B2NP (space group P3m1), at 8 GPa by DFT-HSE06 → change in cell volume -3.183 %
C10H18F6N4Si (space group P2_1/c, #14) by r2SCAN+rVV10 → mean N Bader volume 10.9 Å3, mean H Bader volume 5.4 Å3, mean Si Bader volume 2.3 Å3, mean C Bader volume 9.8 Å3, mean F Bader volume 14.3 Å3
W3GaAl3Ge2 (space group C2, #5) by DFT-r2SCAN → ratio of absorption cross-section to particle volume for a small sphere suspended in water at wavelengths of 400 to 700 nm 9.1 μm²/μm³, ratio of absorption cross-section to particle volume for a small sphere suspended in water at wavelengths of 700 to 1350 nm 4.3 μm²/μm³
Sc8CAs3S3 (space group R-3m, #166) by DFT-r2SCAN → cell volume per atom 19.5 A^3/atom
CoGaGe (space group F-43m) by DFT-PBEsol → lowest zone-centre optic mode frequency (negative when imaginary) 183.9 cm^-1, electron-phonon coupling parameter 0.741, electron mean free path at room temperature 4.042 nm
amorphous Ge19Si28Se40S13 (at.%) by r2SCAN+rVV10 (remark: a learned potential made the glass) → optical relative permittivity ε_opt 6.71, static dielectric constant ε0 9.80
Ra3Ge2B6O16 (space group P-1, #2) by DFT-r2SCAN → calculated minimum direct band gap with spin-orbit coupling 4.84 eV
LiPbPuO5 (space group C2/c) by DFT-r2SCAN → electron m* at 10° relative to the a–b plane normal 2.3 m0, electron effective mass in a direction tilted 10 degrees from the a axis 3.1 m0